{"compound": "C2 Nb1 Zr1(10-11) surface", "space_group": "R-3m, no. 166", "system": "Zr termination above C", "method": "r²SCAN", "work function [eV]": 3.00}
{"compound": "Ca2 Ge1 In3 Pt2", "space_group": "Cm, no. 8", "method": "r²SCAN", "plasma frequency [eV]": 4.44, "RMS Fermi velocity [×10⁵ m/s]": 7.03, "λ × ρ0 [×10⁻¹⁶ Ω m²]": 18.4, "min. plasma freq. [eV]": 3.94, "largest principal plasma frequency [eV]": 5.09, "ρ × λ (best axis) [×10⁻¹⁶ Ω m²]": 14.2}
{"compound": "C1 Cr1 N1 Nb1", "space_group": "P4/mmm, no. 123", "system": "+1.6% biaxial strain in the (001) plane", "method": "GGA-PBEsol", "D(E) averaged from about 0.4 eV below to about 0.4 eV above EF [states/eV per atom]": 0.377, "highest spin moment of any atom [μB]": 2.410, "total energy per atom referenced to zero strain [meV/atom]": 9.085, "avg. in-plane stress (+ = tension) [GPa]": 9.122}
{"compound": "In1 Ru3 V2", "space_group": "P4/mmm, no. 123", "method": "r²SCAN", "net spin moment [μ_B/atom]": 0.12}
{"compound": "ZrNi6Al", "space_group": "P4/mmm", "system": "at 8 GPa", "method": "r²SCAN", "D(E) averaged from about 0.2 eV below to about 0.2 eV above EF [states/eV per atom]": 0.675}
{"compound": "Mo5 Ti4 V2", "space_group": "P-1, no. 2", "method": "r²SCAN", "plasma frequency [eV]": 3.33, "RMS Fermi velocity [×10⁵ m/s]": 2.60, "λ × ρ0 [×10⁻¹⁶ Ω m²]": 12.8, "min. plasma freq. [eV]": 2.66, "largest principal plasma frequency [eV]": 4.13, "ρ × λ (best axis) [×10⁻¹⁶ Ω m²]": 8.62}
{"compound": "Br6 Ca1 Mn1 Pb1", "space_group": "P-31c, no. 163", "method": "r2SCAN+U+rVV10", "closest Mn–Br contact distance [Å]": 2.70, "closest Ca–Br contact distance [Å]": 2.87, "closest Pb–Br contact distance [Å]": 3.03}
{"compound": "Gd1 O8 V2 Y1", "space_group": "I-4m2, no. 119", "method": "r²SCAN", "cell volume per atom [A^3/atom]": 13.5}
{"compound": "Ag4 Pd5 Sm1", "space_group": "P-4m2, no. 115", "method": "r²SCAN", "mass density [g/cm^3]": 10.91, "ΔE vs. competing phases [meV/atom]": 6, "electronic DOS g(EF) [per eV per atom]": 0.24}
{"compound": "film of Cr3Si on GaN(10-10)", "method": "r²SCAN", "interfacial energy per unit area (γ_int) [J/m²]": 2.54}
{"compound": "La4N2Se3", "space_group": "C2/c", "system": "at 300 K", "method": "r2SCAN+rVV10", "phonon thermal conductivity in the a direction inside one 100 nm grain [W/(m·K)]": 1.8, "lattice thermal conductivity along the b axis within a single 100 nm grain [W/(m·K)]": 1.9, "single-grain lattice thermal conductivity κl (c axis, 100 nm grain) [W/(m·K)]": 1.9}
{"compound": "NaAuBr4", "space_group": "P21/c", "method": "r2SCAN+rVV10 shifted to the HSE06 gap", "refractive index at 589 nm for light polarized along b": 2.34, "n(589 nm) at 25° from the a axis": 2.75, "refractive index at 589 nm at 53° to the c axis": 2.90}
{"compound": "Au1 O8 P2 Pa1", "space_group": "C2/m, no. 12", "method": "HSE", "calculated Eg^dir [eV]": 3.06, "calculated band gap with SOC [eV]": 2.64, "calculated smallest same-k valence-to-conduction gap with SOC [eV]": 2.67}
{"compound": "YCd4O(BO3)3", "space_group": "Cm", "method": "r2SCAN+rVV10", "formation energy from the elements [eV atom⁻¹]": -2.29}
{"compound": "VB2(10-12) [P6/mmm]/BaS3(001) [P-42_1m]", "method": "r2SCAN+rVV10", "remark": "this method failed a lab check: work of separation", "W_sep [J/m²]": 3.24}
{"compound": "Ca3 N3 V1", "space_group": "Cmcm, no. 63", "system": "p-type carriers", "method": "r2SCAN + spin-orbit coupling", "remark": "The undoped crystal's own electrons and holes change the coefficient by 10 μV/K or more up to 10¹⁹ per cm³ at 900 K, and the second set's often at heavier doping and lower temperature too. Those values hang on the gap, and on giving electrons and holes the same relaxation time. r2SCAN usually makes a gap too narrow. HSE06 gives these bands a gap of 1.89 eV", "absolute Seebeck coefficient S(T = 600 K) at doping level N = 1e+18 cm⁻³ [μV/K]": 774, "absolute Seebeck coefficient S(T = 600 K) at doping level N = 1e+19 cm⁻³ [μV/K]": 577, "absolute Seebeck coefficient S(T = 600 K) at doping level N = 1e+20 cm⁻³ [μV/K]": 378, "absolute Seebeck coefficient S(T = 600 K) at doping level N = 1e+21 cm⁻³ [μV/K]": 172}
{"compound": "Ir3 Mg2 Zn6", "space_group": "C2/m, no. 12", "method": "r²SCAN", "Im ε_inter at ħω = 3 eV": 14, "Im ε_inter at ħω = 5 eV": 9.5}
{"compound": "ordered Ga0.75Al0.25P", "space_group": "I-42m, no. 121", "system": "interstitial aluminum (Al(i)) diffusion, ion charge: 3, path: the easiest that leads in all three directions", "method": "r2SCAN on a learned potential's paths", "3D migration barrier [eV]": 1.27}
{"compound": "Mo14 V1 W1", "space_group": "Cmmm, no. 65", "method": "r²SCAN", "real permittivity ε′ at 633 nm": 0.01, "imaginary dielectric function ε2(633 nm)": 31}
{"compound": "InGeTaS5", "space_group": "P-1", "system": "(1-11) surface, ending in S over 2 S", "method": "r²SCAN", "isotropic surface stress f (tensile positive) [N/m]": 0.1}
{"compound": "crystalline OsTa electrode on a-Al2O3", "method": "r2SCAN with HSE06 band edges", "remark": "a learned potential made the glass; doubtful", "EF − Ev at the interface [eV]": 3.974}
{"compound": "Al0.8125Ga0.1875As/Ge on Ge(110)", "method": "HSE06 + spin-orbit coupling", "remark": "this method failed a lab check: barrier for electrons", "conduction band step from Al0.8125Ga0.1875As to Ge [eV]": -0.112}
{"compound": "Ga1 Tl2 Zr1", "space_group": "I4/mmm, no. 139", "method": "r²SCAN", "cell volume per atom [A^3/atom]": 21.9}
{"compound": "Ni1 O9 P2 W1", "space_group": "Pnma, no. 62", "method": "r2SCAN+U", "lowest optic-mode frequency ω_opt,min [cm-1]": 27}
{"compound": "Pd3Zn2Al2", "space_group": "R-3m", "method": "r²SCAN", "cell volume per atom [A^3/atom]": 15.2}
{"compound": "Ag2 Al6 Cu1", "space_group": "Immm, no. 71", "method": "r²SCAN", "wavelength of the reflectance dip [nm]": 620, "reflectance at the dip minimum [%]": 34}
{"compound": "UHCl2", "space_group": "P63/mmc", "method": "r2SCAN+rVV10 shifted to the HSE06 gap", "calculated absorption onset relative to the band gap [eV]": 0.16, "absorption threshold for vertical transitions at α = 10 μm⁻¹ [eV]": 2.93, "589 nm absorption coefficient due to k-conserving transitions [per μm]": 0.00, "ideal solar cell efficiency for a 0.5 μm thick absorber with direct absorption only [%]": 7.9}
{"compound": "NaLi5Sn4", "space_group": "R3m", "system": "holes", "method": "r2SCAN + spin-orbit coupling", "remark": "The undoped crystal's own electrons and holes change the coefficient by 10 μV/K or more up to 10²¹ per cm³ at 300 K, up to 10²¹ at 600 K and up to 10²¹ at 900 K, and the second set's often at heavier doping and lower temperature too. Those values, of which some even have their sign reversed, hang on the overlap, and on giving electrons and holes the same relaxation time. r2SCAN can close a real gap. HSE06 gives these bands no gap", "absolute Seebeck coefficient S(T = 900 K) at doping level N = 1e+18 cm⁻³ [μV/K]": -25, "absolute Seebeck coefficient S(T = 900 K) at doping level N = 1e+19 cm⁻³ [μV/K]": -25, "absolute Seebeck coefficient S(T = 900 K) at doping level N = 1e+20 cm⁻³ [μV/K]": -25}
{"compound": "zinc orthotellurate", "space_group": "R3, no. 146", "method": "r²SCAN", "closest Te–O contact distance [Å]": 1.92, "closest Zn–O contact distance [Å]": 1.99}
{"compound": "Mn1 O24 P6 V5", "space_group": "P1, no. 1", "method": "r2SCAN+U", "stiffness matrix element C45 [GPa]": -0.7, "stiffness matrix element C46 [GPa]": -7.0, "stiffness matrix element C56 [GPa]": 6.7}
{"compound": "BaNi5Ge2", "space_group": "Immm", "method": "r²SCAN", "unscreened Drude plasma energy [eV]": 3.37, "minimum Drude plasma frequency over polarization directions [eV]": 2.90, "ħω of the lowest plasmon [eV]": 12.85, "plasmonic figure of merit −ε′/ε″ at 633 nm": 0.36, "absorptance averaged over the solar spectrum in the opaque limit [%]": 40, "visible light transmittance of a 10 nm film [%]": 29}
{"compound": "Au2 Bi1 Sn1", "space_group": "R3m, no. 160", "method": "r2SCAN+rVV10", "product of resistivity and electron mean free path along the least favourable axis [×10⁻¹⁶ Ω m²]": 11.4}